DFT results

r2SCAN+rVV10 run on Li2UGeTe4 [P2/m] finished: average volume per atom = 27.8 Å³ per atom
r2SCAN+rVV10 run on Na3SrNiBi5 [P21/m] finished: average volume per atom = 27.4 Å³ per atom
r2SCAN0 run on GaO₆Y₃ [Cmc2₁] finished: average volume per atom = 13.1 Å³ per atom
HSE06+D3 run on ClH₃Sn [Cmc2₁] finished: average volume per atom = 19.0 Å³ per atom